## beta-gallium oxide, native O interstitial
HSE06 results
metastable charge-state transition level (0/-) referenced to the VBM: 3.55 eV
metastable charge-state transition level (0/-) under the CBM: 0.64 eV
metastable charge-state transition level (-/2-) referenced to the VBM: 3.04 eV
metastable charge-state transition level (-/2-) under the CBM: 1.15 eV

## intermetallic Sr2Cu3Zn2 (C2/m)
r²SCAN results
abs. cross section per particle volume (small sphere in water, 400–700 nm): 29 μm²/μm³
abs. cross section per particle volume (small sphere in water, 700–1350 nm): 5.2 μm²/μm³